DFT results

compound  symmetry  theory  direct absorption edge (α = 1 μm⁻¹) [eV]  calculated excess of the optical onset over the energy gap [eV]  direct absorption edge (α = 10 μm⁻¹) [eV]  direct-transition absorption coefficient α(589 nm) [per μm]  ideal PCE at 0.5 μm absorber thickness (direct transitions only) [%]
CsYMgSe3  Cmcm, No. 63  r2SCAN+rVV10 shifted to the HSE06 gap  3.41  0.10  3.87  0.00  1.6
K3ZnFe2F9  C2, No. 5  r2SCAN+U shifted to the HSE06 gap  6.01  2.34  6.68  0.00  0.0